{"compound": "Cu(111) [Fm3̄m] on ScAlCO(101̄1) [R3̄m]", "method": "r²SCAN+rVV10", "remark": "this method failed a lab check: work of separation", "work of separation per unit area [J/m^2]": 2.24}
{"compound": "BiSc₃Te₂", "space_group": "I4/mmm, No. 139", "method": "HSE06 hybrid DFT", "calculated band-gap energy [eV]": 0.00}
{"compound": "TiTaWMo", "space_group": "Pm", "method": "PBEsol+DMFT", "largest persistent d-electron local moment in the paramagnet [Bohr magnetons]": 0.174, "largest instantaneous d-electron local moment [Bohr magnetons]": 1.739, "effective mass enhancement": 1.094}
{"compound": "Sr3CaY3Se8", "space_group": "R-3m", "method": "r²SCAN+rVV10", "width of the energy range where the principal components of Re ε differ in sign [eV]": 0.00, "interband ε_2 averaged over 800–2500 nm": 0.36}
{"compound": "HLi", "space_group": "Fm3̄m, No. 225", "system": "hydrogen vacancy", "method": "DD-RSH-CAM", "trap level E_t − E_v (+/0) [eV]": 3.42, "trap depth E_c − E_t (+/0) [eV]": 1.67, "trap level E_t − E_v (0/−) [eV]": 4.59, "trap depth E_c − E_t (0/−) [eV]": 0.50}
{"compound": "CaLiSb", "space_group": "Pnma, No. 62", "method": "HSE06 hybrid DFT", "calculated band-gap energy [eV]": 1.17}
{"compound": "Sc3Zr3MnTe2", "space_group": "P-62m", "method": "r2SCAN meta-GGA", "average Bader charge of Sc [e]": 1.25, "average Bader charge of Zr [e]": 0.64, "average Bader charge of Mn [e]": -2.07, "average Bader charge of Te [e]": -1.80}
{"compound": "Ca2ZrSe4", "space_group": "Pbam", "method": "r²SCAN+rVV10 and r²SCAN", "Fröhlich α (electrons)": 2.55, "e⁻ polaron binding energy [meV]": 60, "Frohlich coupling strength for holes": 2.33, "E_bind of the hole polaron [meV]": 54}
{"compound": "Li₆O₇Si₂", "space_group": "P4̄2₁m, No. 113", "method": "r2SCAN meta-GGA", "m_n* parallel to the (001) plane [m0]": 0.62, "conduction-band effective mass along c [m0]": 0.76}
{"compound": "Ba₂ZnO₃(001) [C2/c]/MgO(100) [Fm3̄m] interface", "method": "r²SCAN+rVV10 with HSE06 band edges", "valence-band edge of Ba₂ZnO₃ above that of MgO [eV]": 0.47, "conduction-band edge of Ba₂ZnO₃ above that of MgO [eV]": -1.75}
{"compound": "BLaPRh₃", "space_group": "Cmcm, No. 63", "method": "r2SCAN meta-GGA", "interband imaginary permittivity ε″ at 0.5 eV": 27, "interband imaginary permittivity ε″ at 0.75 eV": 33, "interband imaginary permittivity ε″ at 1 eV": 23, "interband imaginary permittivity ε″ at 1.25 eV": 22, "interband imaginary permittivity ε″ at 1.5 eV": 20, "interband imaginary permittivity ε″ at 2 eV": 18}
{"compound": "C₁₀H₈Cl₂Cu₂N₂", "space_group": "P2₁/c, No. 14", "method": "r²SCAN+rVV10", "effective mass m_n* for electrons 23° away from [101̄] [m0]": 4.6, "electron effective mass along [010] [m0]": 5.4, "effective mass m_n* for electrons 31° away from [101] [m0]": 7.0}
{"compound": "Ru2SbAs3", "space_group": "Pm", "system": "holes", "method": "HSE06 + SOC", "largest ratio of power factor to scattering time at 300 K with a thermopower of at least 100 μV/K in magnitude [×10¹⁰ W/(m K² s)]": 12}
{"compound": "Cu₃Ni₂Pt₄", "space_group": "C2/m, No. 12", "method": "r2SCAN meta-GGA", "C46 [GPa]": -2.2}
{"compound": "Cd2MgSe2Te", "space_group": "Imm2", "method": "EV93", "harmonic mean of the directional hole effective masses [m0]": 0.382}
{"compound": "Cl₆K₂LiTb", "space_group": "P2₁/c, No. 14", "method": "r²SCAN+rVV10", "effective hole mass along a direction tilted 16° from the c axis [m0]": 6.2, "hole effective mass at 16° from the a* axis [m0]": 7.6, "hole effective mass along [010] [m0]": 8.5}
{"compound": "As₂SSc₅", "space_group": "Pnma, No. 62", "method": "r2SCAN meta-GGA", "average Bader charge of Sc [e]": 1.23, "average Bader charge of As [e]": -2.09, "average Bader charge of S [e]": -2.00}
{"compound": "AgO₃Pd₂", "space_group": "P3̄m1, No. 164", "method": "r2SCAN meta-GGA", "EFG tensor eigenvalue V_zz for Ag [×10²¹ V/m²]": -4.03, "silver electric field gradient (EFG) asymmetry parameter": 0.00, "EFG tensor eigenvalue V_zz for O [×10²¹ V/m²]": -4.75, "oxygen electric field gradient (EFG) asymmetry parameter": 0.91, "modulus of the oxygen nuclear quadrupole coupling e²Qq/h [MHz]": 2.94, "highest pure quadrupole resonance frequency of oxygen [MHz]": 0.789}
{"compound": "B₂Ni₃O₆", "space_group": "Pnnm, No. 58", "method": "r²SCAN+U", "remark": "without LO-TO splitting", "top zone-centre optical mode [cm-1]": 1277}
{"compound": "Ag₂SSe₂Sn", "space_group": "Cmc2₁, No. 36", "method": "r²SCAN + SOC", "remark": "The undoped crystal's own electrons and holes change the coefficient by 10 μV/K or more up to 10¹⁸ per cm³ at 300 K, up to 10¹⁹ at 600 K and up to 10²⁰ at 900 K, and the second set's often at heavier doping and lower temperature too. Those values, of which some even have their sign reversed, hang on the gap, and on giving electrons and holes the same relaxation time. r2SCAN usually makes a gap too narrow. HSE06 gives these bands a gap of 0.80 eV", "undoped Seebeck coefficient at 300 K [μV/K]": -350, "undoped Seebeck coefficient at 600 K [μV/K]": -177, "undoped Seebeck coefficient at 900 K [μV/K]": -128}
{"compound": "LuO₆Pb₂Sb", "space_group": "C2/m, No. 12", "system": "neutral oxygen self-interstitial, periodic cell with 30 atoms", "method": "r²SCAN+rVV10", "remark": "doubtful: the cell's symmetry or starting geometry may have kept it from a lower structure", "M_tot per cell [Bohr magnetons]": 2, "maximum site-projected spin moment [Bohr magnetons]": 1.095}
{"compound": "Ag(111) [Fm3̄m] on NiPS₃(001) [C2/m]", "method": "r²SCAN+rVV10", "remark": "this method failed a lab check: work of separation", "work of separation per unit area [J/m^2]": 0.611}
{"compound": "Ge₂Ni₂Sm", "space_group": "I4/mmm, No. 139", "method": "r2SCAN meta-GGA", "small-sphere absorption in water over the 400–700 nm range [μm²/μm³]": 19, "small-sphere absorption in water over the 700–1350 nm range [μm²/μm³]": 9.3}
{"compound": "luzonite-type Ga₃InN₄", "system": "antisite nitrogen on the gallium sublattice", "method": "r²SCAN with HSE06 band edges", "number of unpaired electrons in the +2 charge state": 0.00, "number of unpaired electrons in the 0 charge state": 0.00, "number of unpaired electrons in the -1 charge state": 1}
{"compound": "AgInSe₄Si", "space_group": "I4̄, No. 82", "method": "r²SCAN+rVV10 shifted to the HSE06 gap", "real part of the refractive index at 589 nm with the electric field perpendicular to c": 2.81, "RI at 589 nm (along c)": 2.74}
{"compound": "AgCuP₄", "space_group": "P2₁/c, No. 14", "system": "temperature: 600, bands: hse06, carriers: holes, doping: 19", "method": "perturbation theory (r²SCAN)", "high-frequency dielectric constant ε_∞ used in the AMSET calculation": 14.0}
{"compound": "Rh5Pt3", "space_group": "Cmmm", "method": "r2SCAN meta-GGA", "small-sphere absorption in water over the 400–700 nm range [μm²/μm³]": 7.3, "small-sphere absorption in water over the 700–1350 nm range [μm²/μm³]": 1.5}
{"compound": "As₂Nb₆Ni", "space_group": "P6̄2m, No. 189", "method": "r2SCAN meta-GGA", "closest Nb–Ni contact distance [Å]": 2.47, "closest Nb–As contact distance [Å]": 2.68}
{"compound": "Al₂O₃ with a crystalline TaN overlayer, with 7 interfacial O atoms per nm²", "method": "r2SCAN meta-GGA", "remark": "a learned potential made the glass; this method failed its lab check", "effective work function [eV]": 5.960}
{"compound": "RbPtNp2S4", "space_group": "Cmcm", "method": "r2SCAN meta-GGA", "current spin polarisation P [%]": 20}
{"compound": "Ca₃Ni₂Si₇", "space_group": "Cmmm, No. 65", "method": "r2SCAN meta-GGA", "number of electrons in occupied 3d states per Ni atom": 8.9, "normalized first moment of the occupied Ni 3d projected density of states about E_F [eV]": -2.81, "number of electrons in occupied 3p states per Si atom": 3.1, "normalized first moment of the occupied Si 3p projected density of states about E_F [eV]": -3.43}
{"compound": "Br₆Li₂Te", "space_group": "P3̄1m, No. 162", "method": "r²SCAN+rVV10", "E_above_hull [meV/atom]": 0.0, "cohesive energy (E_coh) [eV per atom]": 2.63, "ρ_calc [g/cc]": 4.19, "SOC-corrected formation energy [eV per atom]": -0.997}